AM05 predicts that InAlN2 [I-42d, #122] has a unit cell volume of 203.3 Å³ and a number of formula units Z of 4. r²SCAN predicts that KWMo2Te3 [P21/m] has a unit cell volume (Z = 2) of 384.4 Å³. GGA-PBE gives HoNi4In2Ge4 [I-42m, #121] a unit cell volume of 375.3 Å³, a number of atoms in the cell of 22 and a volume per atom of 17.06 Å³. MACE-MPA-0+D3(BJ) (machine-learned potential) predicts that zinc metasilicate (ZnSiO3) [C2/m, #12] has a unit cell volume (Z = 4) of 205.3 Å³.